DFT results

We ran rev-vdW-DF2 on K2OsO2Cl4 in I4/mmm and found that its unit cell volume (Z = 2) is 412.9 Å³. We ran r2SCAN+U on V₃O₂F₆ in P1̄ and found that its unit cell volume is 261.6 Å³ and its number of formula units Z is 2. We ran PET-OMAD-S (machine-learned potential) on Ca₂ScPd₃ in P4/mmm and found that its unit cell volume (Z = 1) is 118.4 Å³. When BaY(BO₃)₂ in R3̄ is calculated with DFT (r2SCAN), the unit cell volume (hexagonal axes) is 430.8 Å³, the number of formula units Z is 3 and the volume per atom is 14.36 Å³. When Fe₂Pd₄Ni₅ in C2/m is calculated with EAM (force field), the unit cell volume is 278.2 Å³ and the number of atoms in the cell is 22. We ran DFT-LDA on perovskite praseodymium scandium oxide and found that its unit cell volume is 251.6 Å³, its number of atoms in the cell is 20 and its volume per atom is 12.58 Å³. We ran DFT (r2SCAN) on Ti3WC4 in R-3m and found that its unit cell volume (hexagonal axes, 24 atoms) is 244.0 Å³ and its volume per atom is 10.17 Å³. We ran DFT (PBEsol) on TiHf₂NbC₂ in Pm and found that its unit cell volume is 87.84 Å³, its number of atoms in the cell is 6 and its volume per atom is 14.64 Å³. We ran DFT (PBEsol) on MnSi2 in P4/mmm and found that its unit cell volume is 37.97 Å³, its number of formula units Z is 1 and its volume per atom is 12.66 Å³. When Li₄Cl₂IBr in I4̄ is calculated with DFT-LDA, the unit cell volume is 368.5 Å³ and the number of formula units Z is 2. We ran DFT (r2SCAN) on Sc₃CuGa₂AlGe₂ in Amm2 and found that its unit cell volume is 308.2 Å³, its number of formula units Z is 2 and its volume per atom is 17.12 Å³. We ran r2SCAN+rVV10 on TiNi₃Zn₂ in P3̄m1 and found that its unit cell volume is 143.1 Å³ and its number of formula units Z is 2. We ran DFT (r2SCAN) on Ca₄Ag₂ZnGa in R3̄m and found that its unit cell volume (hexagonal axes, Z = 3) is 592.8 Å³. When TaNbW2 in C2/c is calculated with PET-OMAD-S (machine-learned potential), the unit cell volume is 264.3 Å³, the number of formula units Z is 4 and the volume per atom is 16.52 Å³. When ordered Ba₀.₅Ca₀.₅ in Pm3̄m is calculated with SCAN, the unit cell volume is 109.6 Å³ and the number of atoms in the cell is 2. When In3Zr9N10 in P-3m1 is calculated with DFT (r2SCAN), the unit cell volume (22 atoms) is 308.2 Å³. We ran MACE-MPA-0+D3(BJ) (machine-learned potential) on ScInO3 in R3c and found that its unit cell volume (hexagonal axes) is 371.8 Å³ and its number of formula units Z is 6. We ran DFT (PBEsol) on TiPt in Cmcm and found that its unit cell volume (8 atoms) is 123.9 Å³. We ran DFT (r2SCAN) on YZr2Nb in P4/mmm and found that its unit cell volume is 96.32 Å³ and its number of atoms in the cell is 4. We ran r2SCAN+rVV10 on Cs₈TlPb₈Br₂₃ in Cm and found that its unit cell volume (Z = 2) is 3174 Å³ and its volume per atom is 39.68 Å³. When hafnium(IV) oxide in P4₂/nmc is calculated with DFT (PBE), the unit cell volume is 67.89 Å³ and the number of formula units Z is 2. We ran EAM (force field) on CoCuAl₃ in P3m1 and found that its unit cell volume is 78.70 Å³ and its number of atoms in the cell is 5. When BeCd4SSe4 in Imm2 is calculated with SCAN+rVV10, the unit cell volume is 502.5 Å³ and the number of formula units Z is 2. We ran DFT (PBE) on SnSiO4 in P321 and found that its unit cell volume (12 atoms) is 239.4 Å³ and its volume per atom is 19.95 Å³. When ZnTaSbO₆ in F4̄3m is calculated with DFT (PBE), the unit cell volume (Z = 4) is 489.4 Å³ and the volume per atom is 13.59 Å³. When Ca₂TiO₄ in P4₁22 is calculated with hybrid DFT (HSE06), the unit cell volume (Z = 4) is 379.4 Å³. When Cu₅GaAl₄ in P4/mmm is calculated with SOGGA, the unit cell volume is 129.9 Å³, the number of formula units Z is 1 and the volume per atom is 12.99 Å³. We ran DFT (PBEsol) on Ti₂AlRuN₄ in P6̄m2 and found that its unit cell volume is 75.14 Å³ and its number of atoms in the cell is 8. When Nb5Ge3 in I4/mcm is calculated with PET-MAD-S 1.6 (machine-learned potential), the unit cell volume is 539.1 Å³ and the number of formula units Z is 4. When HfTiSi in P6̄2m is calculated with DFT (PBEsol), the unit cell volume is 150.9 Å³ and the number of formula units Z is 3. When NiCu in P6̄m2 is calculated with DFT (r2SCAN), the unit cell volume is 21.82 Å³ and the number of formula units Z is 1. When Hf₄NbN₅ in I4/mmm is calculated with DFT (PBEsol), the unit cell volume is 224.1 Å³ and the number of formula units Z is 2.